Simulation summary

- Ti$_3$VAl$_2$N$_2$ in P$\bar{3}$m1, No. 164, P$\bar{3}$m1 atomic arrangement with 17% mixed pairs: TASK density of states within about 0.4 eV of the Fermi energy 0.453 states/eV per atom
- CsPrCdSe$_3$ in Cmcm, No. 63, (001) in-plane biaxial strain of -2%: DFT-PBEsol density of states within about 0.4 eV of the Fermi energy 0.937 states/eV per atom, spin polarization near E$_F$ 99.99 %, largest on-site spin moment 2.030 μB, half-trace of the in-plane stress tensor (compression negative) -1.139 GPa
- MnAl$_2$Ga in P6$_3$/mmc, No. 194, spiral order, spins rotating in 90° steps: WC density of states within about 0.4 eV of the Fermi energy 0.728 states/eV per atom, largest on-site spin moment 1.278 μB
- NbFeGe in Pnma, No. 62: r2SCAN+rVV10 density of states within about 0.4 eV of the Fermi energy 0.680 states/eV per atom
- MgPt$_3$ in Cmmm, No. 65, neutral magnesium antisite on the platinum site (next to 2 Mg and 10 Pt), 32-atom supercell: optB88-vdW density of states within about 0.4 eV of the Fermi energy 0.617 states/eV per atom
- La$_6$SnO$_{12}$ in R$\bar{3}$, No. 148: DFT (LDA) density of states within about 0.4 eV of the Fermi energy 1.017 states/eV per atom
- ZrTiSe4 in P2/m, W substituting for Ti, 1 in 4: vdW-DF-cx density of states within about 0.4 eV of the Fermi energy 0.415 states/eV per atom
- CuPtCo$_2$O$_4$ in P2/m, No. 10, 1/1 superlattice: DFT-r2SCAN density of states within about 0.4 eV of the Fermi energy 0.227 states/eV per atom
- Fe$_4$MnCoPt$_2$ in P$\bar{6}$m2, No. 187, 1/1 superlattice: DFT-r2SCAN density of states within about 0.4 eV of the Fermi energy 0.758 states/eV per atom, spin polarization near E$_F$ -58.43 %, largest on-site spin moment 3.635 μB
- ZrMoN2 in R-3: DFT (LDA) density of states within about 0.4 eV of the Fermi energy 0.325 states/eV per atom
- Ga5Al7 in C2/m: r2SCAN+D4 density of states within about 0.4 eV of the Fermi energy 0.397 states/eV per atom
- Au$_8$Zn$_2$Al in C2/m, No. 12, ε$_{biax}$ = -3% in the (100) plane, all other strains zero: DFT-HSE06 density of states within about 0.4 eV of the Fermi energy 0.227 states/eV per atom
- TaVSn2 in Imm2: DFT-HSE06 density of states within about 0.4 eV of the Fermi energy 0.440 states/eV per atom, ΔH$_{mix}$ relative to VSn (P6/mmm) and TaSn (P6/mmm) 17.94 meV per atom
- CuPtNi$_2$Al$_4$ in C2/m, No. 12: DFT-HSE06 density of states within about 0.4 eV of the Fermi energy 0.263 states/eV per atom
- CaRuO$_3$ in P6$_3$22, No. 182, yttrium incorporated on the calcium sublattice, site fraction 1/6: MS-PBEl density of states within about 0.4 eV of the Fermi energy 0.554 states/eV per atom
- Cr$_3$Ni in Pm$\bar{3}$n, No. 223: DFT-HSE06 density of states within about 0.4 eV of the Fermi energy 0.984 states/eV per atom
- Ag$_7$Al in P$\bar{1}$, No. 2, neutral boron at an interstitial site, 24-atom supercell: DFT-PBEsol density of states within about 0.4 eV of the Fermi energy 0.260 states/eV per atom
- Zr5Pb3Se in P63/mcm, neutral Pb interstitial, 36-atom cell: r2SCAN+SOC density of states within about 0.4 eV of the Fermi energy 0.465 states/eV per atom
- MnZn12 in Im-3: AM05 density of states within about 0.4 eV of the Fermi energy 0.409 states/eV per atom, spin polarization near E$_F$ -10.13 %, largest on-site spin moment 2.301 μB
- Ta$_2$MoWN$_4$ in Amm2, No. 38: DFT-PBEsol density of states within about 0.4 eV of the Fermi energy 0.391 states/eV per atom, modulus of rigidity (Hill average) 207.2 GPa, E$_{Hill}$ 524.8 GPa, highest phonon frequency at q = 0 for the cell used in the calculation 630.3 cm^-1, ΔH$_{mix}$ relative to Mo$_3$WN$_4$ (P$\bar{6}$m2) and Ta$_3$WN$_4$ (P$\bar{6}$m2) 0.169 meV per atom, Poisson's ratio from the Hill-averaged bulk and shear moduli 0.266
- D019 MoIr$_3$: DFT-r2SCAN density of states within about 0.4 eV of the Fermi energy 0.605 states/eV per atom
- B19 TiPd: AM05 density of states within about 0.4 eV of the Fermi energy 1.177 states/eV per atom
- HfTi$_5$Fe$_4$Ni$_2$ in I4/mmm, No. 139: DFT-PBEsol density of states within about 0.4 eV of the Fermi energy 0.940 states/eV per atom, modulus of rigidity (Hill average) 65.97 GPa, E$_{Hill}$ 177.6 GPa, highest phonon frequency at q = 0 for the cell used in the calculation 309.2 cm^-1, ΔH$_{mix}$ relative to Hf$_3$Fe$_2$Ni (P4/mmm) and Ti$_3$Fe$_2$Ni (P4/mmm) 24.15 meV per atom, Poisson's ratio from the Hill-averaged bulk and shear moduli 0.346
- Nb$_2$TiSnS$_8$ in P$\bar{1}$, No. 2: vdW-DF density of states within about 0.4 eV of the Fermi energy 0.417 states/eV per atom
- In$_3$BiTe$_4$ in Pmmn, No. 59, magnesium incorporated on the indium sublattice (site 2 of 2), site fraction 1/12: DFT (LDA) density of states within about 0.4 eV of the Fermi energy 0.427 states/eV per atom
- TaWGeSi3 in P4mm: DFT (LDA) density of states within about 0.4 eV of the Fermi energy 0.242 states/eV per atom
- AgZnIn in P3m1, No. 156, cadmium incorporated on the indium sublattice, site fraction 1/9: r2SCAN+SOC (remark: doubtful) density of states within about 0.4 eV of the Fermi energy 0.284 states/eV per atom
- FeRuSi$_4$ in P4/mmm, No. 123, 1/1 superlattice: DFT (LDA) density of states within about 0.4 eV of the Fermi energy 0.348 states/eV per atom
- Ba2AuZn3 in Fmmm, Cu substituting for Au, 1 in 4: r2SCAN+SOC density of states within about 0.4 eV of the Fermi energy 0.701 states/eV per atom
- AgInGa$_2$ in P4/mmm, No. 123, neutral gallium antisite on the silver site, 32-atom supercell: HISS density of states within about 0.4 eV of the Fermi energy 0.307 states/eV per atom
- body-centered cubic Au, germanium on a lattice site, site fraction 1/32: optB86b-vdW density of states within about 0.4 eV of the Fermi energy 0.293 states/eV per atom
- Hf$_2$PdNiSi$_4$ in Pm, No. 6, germanium incorporated on the silicon sublattice (site 4 of 4), site fraction 1/16: DFT-PBEsol density of states within about 0.4 eV of the Fermi energy 0.469 states/eV per atom